r²SCAN predicts that CoLa2Ge2 (C2/m) has a d ln μ/d ln V of the magnetic moment μ of 0.95 and a bulk modulus of 65.6 GPa.

rev-vdW-DF2 gives HfSn3S3Se5 (P3m1) ((0001) in-plane biaxial strain of -2%) a threshold energy for strong absorption (10 per micrometer) of 1.711 eV, a 589 nm reflectivity of 39.63 %, a refractive index at a wavelength of 589 nm of 4.043, a k (589 nm) of 1.165, a refractive index at a wavelength of 193 nm of 1.533 and a k (193 nm) of 2.538.

r2SCAN+U predicts that Cu3Cr4P6O24 (P-1) has an elastic stiffness C45 of -3.0 GPa, an elastic stiffness C46 of 0.2 GPa and an elastic stiffness C56 of 7.1 GPa.

HSE06 predicts that CuScOS (P4/nmm) has an atomic volume of 13.7 Å3/atom.

r2SCAN shifted to the HSE06 gap gives Hf3Sr4O10 (Cmce) a lowest photon energy with direct absorption coefficient α_dir ≥ 1 μm⁻¹ of 5.86 eV, a theoretical absorption onset relative to the band gap of 0.10 eV, a lowest photon energy with direct absorption coefficient α_dir ≥ 10 μm⁻¹ of 6.21 eV, a 589 nm absorption coefficient due to k-conserving transitions of 0.00 per μm and a theoretical maximum power conversion efficiency of a 0.5 μm thick solar cell from direct absorption of 0.0 %.

r²SCAN predicts that PtBaAsO6 (P312) has a phonon free energy at 50 K of 67 meV atom⁻¹, a phonon free energy at 100 K of 65 meV atom⁻¹, a phonon free energy at 200 K of 55 meV atom⁻¹, a phonon free energy at 298 K of 37 meV atom⁻¹, a phonon free energy at 600 K of -52 meV atom⁻¹ and a phonon free energy at 1000 K of -226 meV atom⁻¹.

r²SCAN gives the (310) surface of Bi12SnO20 (I23) (ending in Bi (out of Bi2O4) over half a plane of O, O, 2 O, half a plane of O, BiO4 (out of Bi2O4) and Bi2O) a theoretical electronic band gap of the surface of 2.85 eV.

HSE06 predicts that the tetragonal Ga2AsP(112) [zincblende (110)]/cubic Ge(110) heterojunction, fit 2 (remark: not checked against measurements) has a valence band offset Ev(film) − Ev(substrate) of -0.77 eV and a conduction band offset Ec(film) − Ec(substrate) of 0.28 eV.

r²SCAN predicts that Ag3Ga(PO4)2 (C2/m) (remark: has imaginary modes) has an ion-clamped dielectric constant of 3.71, a refractive index n of 1.93, a birefringence magnitude of 0.042, a normal-incidence reflectance below the band gap of 0.100, an αe of 18.7 Å³ per formula unit and a highest LO frequency of the IR-active modes of 1187 cm^-1.

r²SCAN gives FeMnGe (Pmmn) an atomic volume of 13.8 Å3/atom.

r2SCAN+rVV10 shifted to the HSE06 gap gives Sc2YTl3Se6 (C2/m) a RI (long-wavelength limit) of 2.86, an ion-clamped dielectric constant of 8.19, a refractive index at a wavelength of 589 nm of 3.22, a long-wavelength Δn of 0.143, a Δn(589 nm) of 0.240 and a lowest photon energy with direct absorption coefficient α_dir ≥ 1 μm⁻¹ of 2.33 eV.

r²SCAN gives AgV3O8 (P-3m1) a mh* (ab plane) of 9.3 m_0 and a hole mass parallel to the c-axis of 10 m_0.